We ran r2SCAN+rVV10 on La6OsPt2Cl3 (C2/m, No. 12) and found that its absorption of a small sphere in water (400 to 700 nm) is 15 μm²/μm³ and its absorption of a small sphere in water (700 to 1350 nm) is 11 μm²/μm³.
When TiIr3Ga2 (P4/mmm, No. 123) is calculated with r²SCAN, the absorption of a small sphere in water (400 to 700 nm) is 12 μm²/μm³ and the absorption of a small sphere in water (700 to 1350 nm) is 5.8 μm²/μm³.
When La2Rh4Sn3As (P-4m2, No. 115) is calculated with r²SCAN, the absorption of a small sphere in water (400 to 700 nm) is 20 μm²/μm³ and the absorption of a small sphere in water (700 to 1350 nm) is 7.1 μm²/μm³.
We ran r²SCAN on ZnGa4Al15 (P4/mmm, No. 123) and found that its absorption of a small sphere in water (400 to 700 nm) is 2.4 μm²/μm³ and its absorption of a small sphere in water (700 to 1350 nm) is 1.0 μm²/μm³.